Crystal; Space group; Functional; Remark; Result
triclinic AgCu₃In₄Te₈; P1; r2SCAN+rVV10 and r2SCAN; signs depend on the cell's orientation; "piezoelectric stress coefficient e21 0.00 C m⁻²; piezoelectric stress coefficient e22 0.00 C m⁻²; piezoelectric stress coefficient e23 0.00 C m⁻²; piezoelectric stress coefficient e24 0.00 C m⁻²; piezoelectric stress coefficient e25 -0.04 C m⁻²; piezoelectric stress coefficient e26 0.03 C m⁻²"
MgFeTeO6; P312; r2SCAN+U and HSE06; signs depend on the cell's orientation; "piezoelectric stress coefficient e14 0.16 C m⁻²; piezoelectric stress coefficient e22 -0.43 C m⁻²"
cubic HoNiSb; F4̄3m; r2SCAN; signs depend on the cell's orientation; piezoelectric stress coefficient e14 0.34 C m⁻²
orthorhombic La₂CuAlS₅; Cmc2₁; r2SCAN; signs depend on the cell's orientation; "piezoelectric stress coefficient e15 0.01 C m⁻²; piezoelectric stress coefficient e24 0.29 C m⁻²; piezoelectric stress coefficient e31 -0.53 C m⁻²; piezoelectric stress coefficient e32 -0.18 C m⁻²; piezoelectric stress coefficient e33 0.63 C m⁻²"